We ran r²SCAN+rVV10 on Cs<sub>2</sub>Pb<sub>2</sub>Br<sub>5</sub>F (No. 38) and found that its volume of the unit cell (Z = 2) is 716.0 Å³.
We ran r²SCAN on PdAu<sub>2</sub>Bi<sub>2</sub> (No. 12) and found that its volume of the unit cell is 441.8 Å³, its number of atoms in the cell is 20 and its volume per atom is 22.09 Å³.
We ran HSE06 on SrCaZnGa (F-43m) and found that its volume of the unit cell is 440.1 Å³ and its number of atoms in the cell is 16.
When CuZnS<sub>2</sub> (No. 164) is calculated with r²SCAN+rVV10, the volume of the unit cell is 143.4 Å³ and the number of atoms in the cell is 8.
We ran r²SCAN on LiSr<sub>5</sub>Ag<sub>5</sub>Mn(AsO<sub>4</sub>)<sub>6</sub> (No. 1) and found that its volume of the unit cell is 608.2 Å³ and its number of formula units Z is 1.
When LiGaSiTe<sub>4</sub> (No. 82) is calculated with r²SCAN, the volume of the unit cell is 449.1 Å³ and the number of atoms in the cell is 14.
We ran r²SCAN+rVV10 on AlS<sub>4</sub> (No. 141) and found that its volume of the unit cell (Z = 4) is 482.4 Å³ and its volume per atom is 24.12 Å³.
We ran SevenNet-0 (machine-learned potential) on Ag<sub>2</sub>HgGeSe<sub>4</sub> (No. 121) and found that its volume of the unit cell (Z = 2) is 443.5 Å³ and its volume per atom is 27.72 Å³.